Computed values

Task: estimate the HSE06 + spin-orbit coupling result for ordered ZnTe₀.₅Se₀.₅ [R3m].
Answer: intrinsic conductivity normalised by the relaxation time τ at 600 K 1.2e-05 ×10¹⁸ per Ω m s and intrinsic conductivity normalised by the relaxation time τ at 900 K 0.0014 ×10¹⁸ per Ω m s

Task: estimate the r²SCAN result for Sc3Mg4Au4 [Immm].
Answer: PDOS(EF) of scandium 3d orbitals per eV per atom of Sc 0.92 and PDOS(EF) of gold 5d orbitals per eV per atom of Au 0.053

Q: What does r²SCAN with HSE06 band edges give for Nb on Hf's site in Ca2HfO4 [Pbam]?
A: The zero-phonon line for hole capture in charge state 0 is 3.77 eV, the lattice relaxation energy for hole capture by the 0 charge state is 1.23 eV, the average vibrational quantum for hole capture by a center of charge 0 is 66 meV, the lower limit on the Huang–Rhys factor for hole capture by a center of charge 0 is 18.6 and the emission peak energy for radiative hole capture in charge state 0 is 2.53 eV.

Task: estimate the HSE result for GeSiC [Ima2].
Answer: DOS within ~0.2 eV of EF 0.293 states/eV per atom